First-principles data

Compound & Space group & Method & λ⟨ω²⟩ [meV²] & α²F-weighted log-average phonon energy from r2SCAN, including any correction for SOC [meV] \\
\hline
Ni5Si3 & P6_3/mcm, No. 193 & r²SCAN & 150 & 16.4 \\